Simulation summary

compound; symmetry; theory; result
Ir2Co5Ni3; P3m1, no. 156; PBEsol; "unit cell volume 114.3 Å³; number of atoms in the cell 10"
Y2CuSn4; Amm2; r2SCAN; unit cell volume (14 atoms) 341.9 Å³